First-principles data

r2SCAN gives Ag₆(AsF₆)F₆ (space group R3̄, #148) a centroid of the Ag-projected phonon DOS of 89 cm⁻¹, a centroid of the As-projected phonon DOS of 334 cm⁻¹ and a centroid of the F-projected phonon DOS of 267 cm⁻¹.
r2SCAN gives BaMg₃(CO₃)₄ (space group R32, #155) a centroid of the Ba-projected phonon DOS of 114 cm⁻¹, a centroid of the Mg-projected phonon DOS of 298 cm⁻¹, a centroid of the C-projected phonon DOS of 1020 cm⁻¹ and a centroid of the O-projected phonon DOS of 520 cm⁻¹.
r2SCAN+rVV10 gives Ag₃TaSe₃S (space group R3m, #160) a centroid of the Ag-projected phonon DOS of 88 cm⁻¹, a centroid of the Ta-projected phonon DOS of 149 cm⁻¹, a centroid of the Se-projected phonon DOS of 158 cm⁻¹ and a centroid of the S-projected phonon DOS of 273 cm⁻¹.
r2SCAN gives K₂MoO₃S (space group C2/m, #12) a centroid of the K-projected phonon DOS of 115 cm⁻¹, a centroid of the Mo-projected phonon DOS of 271 cm⁻¹, a centroid of the O-projected phonon DOS of 404 cm⁻¹ and a centroid of the S-projected phonon DOS of 221 cm⁻¹.
r2SCAN gives BaMg₂Si₂O₇ (space group C2/c, #15) a centroid of the Ba-projected phonon DOS of 91 cm⁻¹, a centroid of the Mg-projected phonon DOS of 342 cm⁻¹, a centroid of the Si-projected phonon DOS of 592 cm⁻¹ and a centroid of the O-projected phonon DOS of 487 cm⁻¹.
r2SCAN gives BaIr2O6 (space group R3) a centroid of the Ba-projected phonon DOS of 91 cm⁻¹, a centroid of the Ir-projected phonon DOS of 195 cm⁻¹ and a centroid of the O-projected phonon DOS of 449 cm⁻¹.
r2SCAN gives CaPdIrO6 (space group P-31c) a centroid of the Ca-projected phonon DOS of 197 cm⁻¹, a centroid of the Pd-projected phonon DOS of 259 cm⁻¹, a centroid of the Ir-projected phonon DOS of 194 cm⁻¹ and a centroid of the O-projected phonon DOS of 458 cm⁻¹.
r2SCAN+U gives Ba₄Mn₃HfO₁₂ (space group R3̄m, #166) a centroid of the Ba-projected phonon DOS of 105 cm⁻¹, a centroid of the Mn-projected phonon DOS of 343 cm⁻¹, a centroid of the Hf-projected phonon DOS of 164 cm⁻¹ and a centroid of the O-projected phonon DOS of 413 cm⁻¹.
r2SCAN gives Y₂Mo₃O₁₂ (yttrium molybdate) (space group Pba2, #32) a centroid of the Y-projected phonon DOS of 180 cm⁻¹, a centroid of the Mo-projected phonon DOS of 303 cm⁻¹ and a centroid of the O-projected phonon DOS of 428 cm⁻¹.
r2SCAN+rVV10 gives BaTm2S4 (space group Pnma) a centroid of the Ba-projected phonon DOS of 96 cm⁻¹, a centroid of the Tm-projected phonon DOS of 107 cm⁻¹ and a centroid of the S-projected phonon DOS of 232 cm⁻¹.
r2SCAN predicts that SmNiIn (space group P6̄2m, #189) has a centroid of the Sm-projected phonon DOS of 94 cm⁻¹, a centroid of the Ni-projected phonon DOS of 128 cm⁻¹ and a centroid of the In-projected phonon DOS of 114 cm⁻¹.
r2SCAN predicts that Ni₇Pt (space group Fm3̄m, #225) has a centroid of the Ni-projected phonon DOS of 201 cm⁻¹ and a centroid of the Pt-projected phonon DOS of 142 cm⁻¹.
r2SCAN+U predicts that FeAl(BO₃)₂ (space group R3̄, #148) has a centroid of the Fe-projected phonon DOS of 245 cm⁻¹, a centroid of the Al-projected phonon DOS of 401 cm⁻¹, a centroid of the B-projected phonon DOS of 904 cm⁻¹ and a centroid of the O-projected phonon DOS of 554 cm⁻¹.
r2SCAN predicts that Sr3CaRhO6 (space group R-3c) has an arithmetic mean of the phonon frequencies of 288 cm⁻¹, a Debye temperature θD from the average phonon frequency of 552 K, a widest phononic band gap of 21 cm⁻¹, a ZPE of 53.5 meV per atom and a specific heat at constant volume at 298 K of 0.456 kJ/(kg K).
r2SCAN+rVV10 predicts that K₂NbCl₆ (potassium hexachloroniobate(IV)) (space group P4/mnc, #128) has an arithmetic mean of the phonon frequencies of 148 cm⁻¹, a Debye temperature θD from the average phonon frequency of 284 K, a widest phononic band gap of 10 cm⁻¹, a ZPE of 27.5 meV per atom and a specific heat at constant volume at 298 K of 0.553 kJ/(kg K).
r2SCAN predicts that chromatite (calcium chromate) has a centroid of the Ca-projected phonon DOS of 209 cm⁻¹, a centroid of the Cr-projected phonon DOS of 456 cm⁻¹ and a centroid of the O-projected phonon DOS of 438 cm⁻¹.